DFT results

With PBEsol, we obtain for rhombohedral Hg₂Zn₂SSe₃ (R3m) a ΔE_f of -0.41 eV atom⁻¹.
Calculations on orthorhombic TaCo₂B (Pnma) with r²SCAN yield a ΔE_f of -0.39 eV atom⁻¹.
With HSE06, we obtain for La3Al (I4/mmm) (remark: doubtful: it includes the strain energy of another functional's geometry) a ΔE_f of -0.17 eV atom⁻¹.
With r²SCAN+rVV10, we obtain for monoclinic BaPtSb₂ (P2/m) a ΔE_f of -0.90 eV atom⁻¹.